DFT (r2SCAN) predicts that Co4Pd6Pt4Be (I4/mmm) has a bulk modulus of 199 GPa.
r²SCAN+rVV10 predicts that Ti2Te3Se (P-3m1) has a bulk modulus of 30 GPa.
r²SCAN+rVV10 predicts that MgSn2As2 (R-3m) has a bulk modulus of 55 GPa.
r²SCAN+rVV10 gives YTeO3(NO3) (Cmce) a bulk modulus of 40 GPa.